Simulation summary

## InGaS2Te (space group Cc)
vdW-DF-cx results
volume of the unit cell: 546.1 Å³
number of atoms in the cell: 20
volume per atom: 27.30 Å³

## Au2InBi2Sb (space group P-4m2)
HSE06 results
unit cell volume: 162.1 Å³
number of atoms in the cell: 6

## K₂EuSiSe₅ (space group P2₁/c)
LAK results
unit cell volume: 1063 Å³
number of formula units Z: 4

## CaIr₂RhAl₄ (space group R-3m)
r²SCAN results
unit cell volume (hexagonal axes): 401.3 Å³
number of atoms in the cell: 24

## LiPF₆ (lithium hexafluorophosphate) (space group Cmc2₁)
r²SCAN results
unit cell volume (32 atoms): 380.8 Å³
volume per atom: 11.90 Å³

## TaTi₃C₂ (space group Pm)
HSEsol results
unit cell volume (6 atoms): 77.60 Å³

## Co2CrSi (space group Fm-3m)
PBE results
volume of the conventional unit cell: 178.9 Å³
number of formula units Z: 4

## GaBNAs (space group P-6m2)
SevenNet-0+D3(BJ) (machine-learned potential) results
remark: doubtful: it relaxed to a cell whose proportions differ from the given one's by over 8%
unit cell volume: 60.86 Å³
number of formula units Z: 1